Simulation summary

Formula; Space group; Functional; Result
Zr2Cr4Al3C3 i-MAX phase; -; r²SCAN; ΔH_f -0.45 eV/atom
MgAsS3; C2/m; r2SCAN+rVV10; "one-dimensional rms displacement of Mg atoms at 298 K 0.120 Å; one-dimensional rms displacement of As atoms at 298 K 0.096 Å; one-dimensional rms displacement of S atoms at 298 K 0.109 Å"
RbGeI3; P2_12_12_1; r2SCAN+rVV10; ΔH_f -0.89 eV/atom
Hf2Fe3Ru; P6_3/mmc; r²SCAN; "Hf 5d orbital occupancy per atom 3.1; barycentre of the filled part of the Hf 5d band referenced to the Fermi energy -2.58 eV; Fe 3d orbital occupancy per atom 6.7; barycentre of the filled part of the Fe 3d band referenced to the Fermi energy -2.75 eV; Ru 4d orbital occupancy per atom 7.4; barycentre of the filled part of the Ru 4d band referenced to the Fermi energy -3.02 eV"